DFT results

tetragonal FeHfTaO6 (P4_2nm)
functional: r²SCAN+U
splitting between the top valence band and the next same-spin band: 0.17 eV

cubic Pb7SnSe8 (Fm-3m), in the Pb7SnS8 lattice
functional: SOGGA
vL (polycrystal): 3.821 km/s
speed of sound (shear waves, polycrystal): 1.994 km/s
θD from the mean sound velocity: 226.9 K

rhombohedral FeSbO2 (R-3m)
functional: r²SCAN+U
3d orbital population per Fe atom (occupied states): 5.8
mean energy of the filled iron 3d states measured from the Fermi level: -6.45 eV
5s orbital population per Sb atom (occupied states): 1.7
mean energy of the filled antimony 5s states measured from the Fermi level: -8.57 eV
5p orbital population per Sb atom (occupied states): 2.3
mean energy of the filled antimony 5p states measured from the Fermi level: -4.49 eV

La3Pd2Ge2 (Immm)
functional: DFT-HSE06
remark: without LO-TO splitting
maximum zone-center phonon frequency (no LO-TO splitting): 197 cm-1

PdNb4Se8 (P63/mmc)
functional: DFT-r2SCAN
real part of the relative permittivity at 633 nm: 11
absorptive part ε2 of the complex permittivity for 633 nm light: 7.5

wurtzite gallium mononitride (P6_3mc), B_Ga-Ga_i associate
functional: DFT-HSE06
remark: the host may rearrange around B_Ga–Ga_i(-1)
complex binding energy (positive means attraction) for n-type limit, EF = Ec: 3.71 eV

tetragonal Cu2MgAsSe4 (I-42m)
functional: DFT-r2SCAN
copper electric field gradient (Vzz): -1.60 ×10²¹ V/m²
Cu quadrupolar asymmetry parameter ηQ: 0.00
magnitude of the Cu quadrupole coupling constant: 8.49 MHz
highest nuclear quadrupole resonance frequency of copper: 4.24 MHz
magnesium electric field gradient (Vzz): -0.01 ×10²¹ V/m²
arsenic electric field gradient (Vzz): 2.21 ×10²¹ V/m²

orthorhombic hafnium sulphate (Pnma), temp. 300 K
functional: DFT-r2SCAN
v_median of heat-carrying phonons: 2.4 km/s

MnPt3O8 (P2/m)
functional: DFT-HSE06
calculated Eg^dir: 1.26 eV
bandgap calculated with spin–orbit coupling (SOC): 1.06 eV
volumetric mass density: 10.39 g cm⁻³
E_hull (compound itself excluded from the hull): 11 meV/atom

I4/mmm In(101) on P21/c As2Se3(010)
functional: r²SCAN+rVV10 with HSE06 band edges
remark: this method failed a lab check: a barrier's change between two metals on one substrate
ΦBn: 0.75 eV
ΦBp: 1.22 eV

tetragonal La2Zn2PSbO2 (P4mm), -1.5% strain applied along the [100] axis
functional: GAM
softest optical mode frequency at q = 0 (negative if unstable): 37.67 cm-1

tetragonal Ti2TaWN4 (I4/mmm)
functional: MACE-MPA-0 (machine-learned potential)
softest optical mode frequency at q = 0 (negative if unstable): -118.0 cm-1